{"compound": "Hf2TaC3 (hafnium tantalum carbide)", "space_group": "No. 164", "method": "PBEsol", "formation energy from the elements [eV/atom]": -0.93}
{"compound": "ScAlN2 (scandium aluminum nitride)", "space_group": "No. 156", "system": "(0001)-plane biaxial strain: +1.2%", "method": "PBEsol", "remark": "without LO-TO splitting", "maximum zone-center phonon frequency (no LO-TO splitting) [1/cm]": 648}